{"compound": "Cu4KP2", "space_group": "R-3m", "method": "DFT (PBE)", "conventional cell volume (hexagonal axes, Z = 3) [Å³]": 357.4, "volume per atom [Å³]": 17.02}
{"compound": "HgMoO5Pb", "space_group": "P-1", "method": "r2SCAN meta-GGA", "unit cell volume (16 atoms) [Å³]": 247.4, "volume per atom [Å³]": 15.46}
{"compound": "PdRu", "space_group": "P4/nmm", "method": "r2SCAN meta-GGA", "conventional cell volume [Å³]": 56.92, "number of formula units Z": 2}
{"compound": "CaNd6Se8", "space_group": "Fm-3m", "method": "r2SCAN meta-GGA", "conventional cell volume [Å³]": 1686, "number of formula units Z": 4, "volume per atom [Å³]": 28.10}
{"compound": "FrRb2Ag3Sb2", "space_group": "R-3m", "method": "HSE06 hybrid DFT", "unit-cell volume (hexagonal axes) [Å³]": 868.3, "number of formula units Z": 3}
{"compound": "ThSi (thorium monosilicide)", "space_group": "I41/amd", "method": "revTPSS", "unit cell volume [Å³]": 381.4, "number of atoms in the cell": 16, "volume per atom [Å³]": 23.84}
{"compound": "ZnH2", "space_group": "I-42d", "method": "r2SCAN meta-GGA", "cell volume [Å³]": 143.5, "number of formula units Z": 4}
{"compound": "Cr4V5", "space_group": "I4/mmm", "method": "DFT (PBEsol)", "unit cell volume [Å³]": 216.6, "number of formula units Z": 2}
{"compound": "TaNb2Cr4Mo", "space_group": "Pmmm", "method": "MACE-MPA-0 (machine-learned potential)", "volume of the unit cell [Å³]": 118.2, "number of formula units Z": 1}
{"compound": "As4CdMgSn2", "space_group": "I-4", "method": "r2SCAN+rVV10", "cell volume [Å³]": 442.2, "number of formula units Z": 2}
{"compound": "Tl2MnSnS4", "space_group": "I-42m", "method": "r2SCAN meta-GGA", "unit cell volume (16 atoms) [Å³]": 407.7}
{"compound": "CeMgRbTe3", "space_group": "Cmcm", "method": "r2SCAN+rVV10", "volume of the conventional unit cell (24 atoms) [Å³]": 894.5}
{"compound": "AlFe4Ti5", "space_group": "P4/mmm", "method": "r2SCAN meta-GGA", "unit cell volume [Å³]": 139.9, "number of formula units Z": 1}
{"compound": "C15 Ir2Sc", "space_group": "Fd-3m", "method": "r2SCAN meta-GGA", "unit-cell volume (24 atoms) [Å³]": 398.4}
{"compound": "Al2BrClTe2", "space_group": "Cm", "method": "BLYP+D3", "conventional cell volume [Å³]": 392.3, "number of formula units Z": 2, "volume per atom [Å³]": 32.69}
{"compound": "phi-AgIn2", "method": "SevenNet-0 (machine-learned potential)", "unit-cell volume (12 atoms) [Å³]": 282.7}